Computed values

BeZn2SeTe2 in P3m1, trigonal was studied in TPSSh, where its volume of the conventional unit cell equals 147.5 Å³ and its number of atoms in the cell equals 6.
Sc2Bi2Sb2Se9 in Cm, monoclinic was studied in r2SCAN+D3(BJ), where its volume of the conventional unit cell equals 808.9 Å³ and its number of atoms in the cell equals 30.
Within SevenNet-l3i5 (machine-learned potential), cubic lead zirconate in Pm-3m, cubic is found to have a volume of the conventional unit cell of 74.60 Å³ and a number of formula units Z of 1.
mercury sulfide in R3m, rhombohedral was studied in HSE06, where its volume of the conventional unit cell (hexagonal axes, Z = 9) equals 469.6 Å³.
Within r2SCAN, Ni2CuIn in P4/mmm, tetragonal is found to have a volume of the conventional unit cell (4 atoms) of 51.81 Å³.
In3AlN3P in P3m1 was studied in HSE06, where its volume of the conventional unit cell equals 130.1 Å³ and its number of atoms in the cell equals 8.
Ag3CrO4Cl in P4/nmm, tetragonal was studied in LDA, where its volume of the conventional unit cell (18 atoms) equals 261.6 Å³.
Ba2Fe4Cr2O11 in R3, rhombohedral was studied in r2SCAN+U, where its volume of the conventional unit cell (hexagonal axes, Z = 3) equals 803.7 Å³.
Cu2ZnSnTe2S2 in C2 was studied in r2SCAN+rVV10, where its volume of the conventional unit cell (Z = 2) equals 376.8 Å³.
Within PET-OMat (a learned potential that was trained on PBE), at its own relaxed structure and not DFT's, lutetium monosilicide in Cmcm, orthorhombic is found to have a volume of the conventional unit cell of 162.1 Å³ and a number of atoms in the cell of 8.
germanium dibromide in P-3m1, trigonal was studied in r2SCAN+rVV10, where its volume of the conventional unit cell (Z = 1) equals 87.15 Å³.
BiNbSe2 in P-6m2, hexagonal was studied in r2SCAN+rVV10, where its volume of the conventional unit cell (4 atoms) equals 91.56 Å³.
SrPdSn2 in Cmcm, orthorhombic was studied in r2SCAN, where its volume of the conventional unit cell (16 atoms) equals 407.8 Å³ and its volume per atom equals 25.49 Å³.
CsKBi2O6 in Fm-3m, cubic was studied in PBE+D3(BJ), where its volume of the conventional unit cell equals 666.5 Å³ and its number of formula units Z equals 4.
WCoB in Pnma, orthorhombic was studied in r2SCAN, where its volume of the conventional unit cell (Z = 4) equals 121.0 Å³ and its volume per atom equals 10.08 Å³.
AgBiCl4 in C2/c, monoclinic was studied in r2SCAN+rVV10, where its volume of the conventional unit cell equals 678.7 Å³ and its number of atoms in the cell equals 24.
LuMo2O7F in P2/c was studied in r2SCAN, where its volume of the conventional unit cell equals 309.3 Å³ and its number of atoms in the cell equals 22.
Within r2SCAN, ZrGe2N4 in R-3, rhombohedral is found to have a volume of the conventional unit cell (hexagonal axes, Z = 18) of 1701 Å³.
TiSi2C3 in P3m1, trigonal was studied in PET-OMat-S (machine-learned potential), where its volume of the conventional unit cell (Z = 1) equals 68.61 Å³.
cadmium diphosphide in I4_122, tetragonal was studied in AM05, where its volume of the conventional unit cell (12 atoms) equals 259.4 Å³ and its volume per atom equals 21.62 Å³.
TaWB6 in P63/mmc was studied in r2SCAN, where its volume of the conventional unit cell equals 151.5 Å³ and its number of formula units Z equals 2.
Within r2SCAN, Ti5MoN6 in P4/mmm, tetragonal is found to have a volume of the conventional unit cell of 115.2 Å³, a number of formula units Z of 1 and a volume per atom of 9.600 Å³.
Within r2SCAN+D3(BJ), As3PTe6 in Pm, monoclinic is found to have a volume of the conventional unit cell (10 atoms) of 280.6 Å³ and a volume per atom of 28.06 Å³.
Within r2SCAN, CsNiPO4 in P-1 is found to have a volume of the conventional unit cell (Z = 2) of 232.0 Å³.